Simulation summary

## C15H13FN2S [P-1]
r²SCAN + spin-orbit coupling results
r2SCAN gap with the coupling: 2.90 eV

## C₈H₇O₂RbTe [P2₁/c, monoclinic]
r²SCAN + spin-orbit coupling results
r2SCAN gap with the coupling: 1.89 eV

## K3H2At3 [P-1]
r²SCAN + spin-orbit coupling results
r2SCAN gap with the coupling: 3.17 eV

## CsNb₄Cl₁₁ [Pmma, orthorhombic]
r²SCAN + spin-orbit coupling results
r2SCAN gap with the coupling: 0.65 eV

## Cs₂Rb₃F₅ [C2/m, monoclinic]
r²SCAN + spin-orbit coupling results
r2SCAN gap with the coupling: 5.95 eV

## C₁₂H₈MoN₂O₄Zn [P2₁/m, monoclinic]
r²SCAN + spin-orbit coupling results
r2SCAN gap with the coupling: 2.83 eV

## Ba₄MgTa₁₀O₃₀ [Imm2, orthorhombic]
r²SCAN + spin-orbit coupling results
r2SCAN gap with the coupling: 3.07 eV

## C16H16O2S [P-1]
r²SCAN + spin-orbit coupling results
r2SCAN gap with the coupling: 2.70 eV

## K₃ScSi₂O₇ [P6₃/mmc, hexagonal]
r²SCAN + spin-orbit coupling results
r2SCAN gap with the coupling: 4.20 eV

## TlTaOI4 [C2]
r²SCAN + spin-orbit coupling results
r2SCAN gap with the coupling: 0.70 eV

## C15H13N3 [P-1]
r²SCAN + spin-orbit coupling results
r2SCAN gap with the coupling: 3.15 eV

## RbScIn2Cl6 [R-3]
r²SCAN + spin-orbit coupling results
r2SCAN gap with the coupling: 3.26 eV

## PbZnSiO4 [Pna21]
r²SCAN + spin-orbit coupling results
r2SCAN gap with the coupling: 3.29 eV

## InSbTe₃ [R3m, rhombohedral]
r²SCAN + spin-orbit coupling results
r2SCAN gap with the coupling: 0.00 eV

## La₃CuSnSe₇ [P6₃, hexagonal]
r²SCAN + spin-orbit coupling results
r2SCAN gap with the coupling: 1.51 eV

## SrAg₆O₄ [Pnna, orthorhombic]
r²SCAN + spin-orbit coupling results
r2SCAN gap with the coupling: 1.15 eV

## Ca₂BiSbO₆ [P2₁/m, monoclinic]
r²SCAN + spin-orbit coupling results
r2SCAN gap with the coupling: 1.07 eV

## orthorhombic K₃SbS₄
r²SCAN + spin-orbit coupling results
r2SCAN gap with the coupling: 2.69 eV

## K₂HfSnTe₄ [P2/m, monoclinic]
r²SCAN + spin-orbit coupling results
r2SCAN gap with the coupling: 0.00 eV

## SnC₂O₄ [C2/c, monoclinic]
r²SCAN + spin-orbit coupling results
r2SCAN gap with the coupling: 2.84 eV

## C16H13NO5S2Se [P21]
r²SCAN + spin-orbit coupling results
r2SCAN gap with the coupling: 3.02 eV

## Na2Sr2MoO6 [C2/m]
r²SCAN + spin-orbit coupling results
r2SCAN gap with the coupling: 2.99 eV

## Cs₂KAl₃F₁₂ [R3̄m, rhombohedral]
r²SCAN + spin-orbit coupling results
r2SCAN gap with the coupling: 8.10 eV

## Ba₂UO₂N₂ [I4/mmm, tetragonal]
r²SCAN + spin-orbit coupling results
r2SCAN gap with the coupling: 0.85 eV